| formula | space group | theory | result |
|---|---|---|---|
| La3SeS3 | R-3 | r2SCAN+rVV10 | unit cell volume (hexagonal axes) 1153 Å³; number of formula units Z 6; volume per atom 27.46 Å³ |
| Co8NiPt2 | Cm | PET-OMat-S (machine-learned potential) | volume of the conventional unit cell (Z = 2) 259.7 Å³; volume per atom 11.81 Å³ |
| La2Pd5GaO2 | I4/mmm | r2SCAN | unit cell volume 356.6 Å³; number of atoms in the cell 20 |
| RbNaTe | P4/nmm | r2SCAN | cell volume V (6 atoms) 225.1 Å³ |
| Li2Zn2PSb | R3m | SevenNet-0 (machine-learned potential) | cell volume (hexagonal axes, 18 atoms) 341.4 Å³; volume per atom 18.97 Å³ |
| cubic cesium potassium antimonide | - | PET-OMat-S+D3(BJ) (machine-learned potential) | volume of the unit cell 628.8 Å³; number of formula units Z 4; volume per atom 39.30 Å³ |
| Sc6Te2Se | Pnma | r2SCAN+rVV10 | unit cell volume 803.9 Å³; number of formula units Z 4; volume per atom 22.33 Å³ |
| BaYbFe4O7 | I-4 | r2SCAN | unit cell volume (Z = 2) 352.1 Å³; volume per atom 13.54 Å³ |
| Ba2BiPaO6 | Fm-3m | r2SCAN | cell volume (40 atoms) 716.0 Å³ |
| Zn2Ni3As | R-3m | MACE-MPA-0 (machine-learned potential) | volume of the conventional unit cell (hexagonal axes) 235.3 Å³; number of formula units Z 3; volume per atom 13.07 Å³ |
| MgCdSi | P63mc | r2SCAN | volume of the conventional unit cell 124.0 Å³; number of formula units Z 2 |
| SrCaFeNbO6 | F-43m | PBEsol | volume of the conventional unit cell 454.3 Å³; number of formula units Z 4 |